DFT results

r²SCAN predicts that ErCr4Al8 (I4/mmm) has a states at the Fermi level per eV per atom of its element (Er 5d) of 0.42, a states at the Fermi level per eV per atom of its element (Cr 3d) of 0.42 and a states at the Fermi level per eV per atom of its element (Al 3p) of 0.14.
r²SCAN predicts that Ca3La2Mg4 (P-3m1) has a states at the Fermi level per eV per atom of its element (Ca 3d) of 0.64, a states at the Fermi level per eV per atom of its element (La 5d) of 1.68 and a states at the Fermi level per eV per atom of its element (La 4f) of 0.13.
r²SCAN predicts that Mn4ZnInC2 (P-6m2) has a states at the Fermi level per eV per atom of its element (Mn 3d) of 0.42, a states at the Fermi level per eV per atom of its element (Zn 3d) of 0.008, a states at the Fermi level per eV per atom of its element (In 5s) of 0.023, a states at the Fermi level per eV per atom of its element (In 5p) of 0.11 and a states at the Fermi level per eV per atom of its element (C 2p) of 0.061.
r²SCAN predicts that Y2Fe2Co15 (R-3m) has a states at the Fermi level per eV per atom of its element (Y 4d) of 0.38, a states at the Fermi level per eV per atom of its element (Fe 3d) of 0.45 and a states at the Fermi level per eV per atom of its element (Co 3d) of 0.61.
r²SCAN predicts that Cu7ZnSi2 (I4/mmm) has a states at the Fermi level per eV per atom of its element (Cu 3d) of 0.091, a states at the Fermi level per eV per atom of its element (Zn 3d) of 0.004 and a states at the Fermi level per eV per atom of its element (Si 3p) of 0.41.
r²SCAN predicts that La3Ir3Ga8 (Immm) has a states at the Fermi level per eV per atom of its element (La 5d) of 0.59, a states at the Fermi level per eV per atom of its element (La 4f) of 0.074, a states at the Fermi level per eV per atom of its element (Ir 5d) of 0.70, a states at the Fermi level per eV per atom of its element (Ga 4s) of 0.025 and a states at the Fermi level per eV per atom of its element (Ga 4p) of 0.37.
r²SCAN gives Sr8CrRh3O16 (I-42m) a states at the Fermi level per eV per atom of its element (Sr 4d) of 0.042, a states at the Fermi level per eV per atom of its element (Cr 3d) of 1.39, a states at the Fermi level per eV per atom of its element (Rh 4d) of 1.46 and a states at the Fermi level per eV per atom of its element (O 2p) of 0.24.
r²SCAN gives LaMg3Al2 (Immm) a states at the Fermi level per eV per atom of its element (La 5d) of 0.53, a states at the Fermi level per eV per atom of its element (La 4f) of 0.054 and a states at the Fermi level per eV per atom of its element (Al 3p) of 0.25.
r²SCAN gives Hf3Ni (Cmcm) a states at the Fermi level per eV per atom of its element (Hf 5d) of 1.10 and a states at the Fermi level per eV per atom of its element (Ni 3d) of 0.38.
r²SCAN gives Fe2Rh4ZnAl (P4/mmm) a states at the Fermi level per eV per atom of its element (Fe 3d) of 0.059, a states at the Fermi level per eV per atom of its element (Rh 4d) of 0.084, a states at the Fermi level per eV per atom of its element (Zn 3d) of 0.006 and a states at the Fermi level per eV per atom of its element (Al 3p) of 0.092.
r²SCAN gives BaMg4Pd2 (P4_2/mnm) a states at the Fermi level per eV per atom of its element (Ba 5d) of 0.66 and a states at the Fermi level per eV per atom of its element (Pd 4d) of 0.10.
r²SCAN gives Nb4SnGeC2 (P-6m2) a states at the Fermi level per eV per atom of its element (Nb 4d) of 0.75, a states at the Fermi level per eV per atom of its element (Sn 5s) of 0.050, a states at the Fermi level per eV per atom of its element (Sn 5p) of 0.22, a states at the Fermi level per eV per atom of its element (Ge 4s) of 0.033, a states at the Fermi level per eV per atom of its element (Ge 4p) of 0.29 and a states at the Fermi level per eV per atom of its element (C 2p) of 0.10.